Calculations on rutile stannic oxide [P42/mnm] (under uniaxial strain of +2.4% in the [001] direction) with GW (G0W0@r2SCAN) yield a calculated minimum vertical band gap of 2.735 eV. In experiments on unstrained SnO2 (P42/mnm), the band gap is 3.54 eV. Calculations on CuNaSe [Cmme] with HSE06 hybrid DFT yield a calculated minimum vertical band gap of 3.271 eV and a median energy of optical excitations of 6.021 eV. Calculations on CdSr2As2(100) surface [Cmc21] (4.4 Å thick layer) with DFT-LDA yield a calculated minimum vertical band gap of 0.532 eV. Calculations on lithium niobate-type zinc metagermanate with GGA-PBEsol yield a calculated minimum vertical band gap of 1.665 eV. With HISS, we obtain for ordered Rb0.6Li0.4I(010) surface [Immm] (9.1 Å thick layer) a calculated minimum vertical band gap of 4.483 eV. Calculations on ZnIn2HfO6 [R3] (on the lattice of ZnIn2GeO6) with rMS-RPBEl yield a calculated minimum vertical band gap of 2.838 eV. With optB88-vdW, we obtain for ordered Ba0.75Ca0.25Te [Cmmm] a calculated minimum vertical band gap of 1.967 eV. With HSE06 hybrid DFT, we obtain for ZnLi2Br2I2 [P1] a calculated minimum vertical band gap of 4.547 eV, a directionally averaged hole effective mass (harmonic mean) of 1.235 mₑ, a shear modulus (VRH average) of 6.24 GPa, a Hill-averaged Young's modulus of 15.97 GPa, a Poisson's ratio (Hill) of 0.281 and a polycrystalline longitudinal sound velocity of 2.363 km/s. Calculations on SnLiBr3 [P21/m] with GGA-PBEsol yield a calculated minimum vertical band gap of 2.623 eV. Calculations on Hg2Cd3S5 [R3m] with GAM yield a calculated minimum vertical band gap of 0.714 eV. With GW (G0W0@PBEsol), we obtain for InK3Br4 [I4/mmm] (+3.6% biaxial strain parallel to (001), zero out-of-plane strain) a calculated minimum vertical band gap of 4.174 eV. Calculations on ordered PbHg2Se1.5S1.5 [P1] (biaxially strained by +1% in the (001) plane) with HSE06 hybrid DFT yield a calculated minimum vertical band gap of 2.066 eV.